First-principles data

crystal, symmetry, functional, bulk modulus −V(∂P/∂V) [GPa]
magnesium indium selenide, Fd-3m, r²SCAN+rVV10, 61.3